Computed values

EuHAt [P4/nmm]; r2SCAN+rVV10; E_above_hull 0.0 meV per atom; theoretical density 7.62 g/cc; energy of formation including the spin-orbit interaction -1.132 eV per atom